Simulation summary

Calculations on the (001) surface of Pt2Ge3 (space group Pnma) with RPBE yield an adsorption energy of atomic hydrogen at the GGA-RPBE level of -0.10 eV.

With RPBE, we obtain for a (001)-oriented surface of tetragonal Cu$_{2}$FeGeSe$_{4}$ (space group I$\bar{4}$2m) an adsorption energy of atomic hydrogen at the GGA-RPBE level of 0.542 eV, an energy of adsorption of CO (GGA-RPBE) of -0.50 eV and a RPBE adsorption energy of H relative to that of CO of 1.04 eV.

With RPBE, we obtain for a (001)-oriented surface of orthorhombic CuS (slab: large) an adsorption energy of atomic hydrogen at the GGA-RPBE level of -0.35 eV.

Calculations on a (010)-oriented surface of orthorhombic ZrZn$_{2}$Ge$_{2}$ (space group Cmcm) (slab: large) with RPBE yield an adsorption energy of atomic hydrogen at the GGA-RPBE level of 0.09 eV.